Computed values

Compound	Method	Valence offset (film less substrate) [eV]	Conduction offset (film less substrate) [eV]
Fm-3m RbI(110) on Cmcm TlI(001)	r2SCAN+rVV10 with HSE06 band edges	-1.00	1.35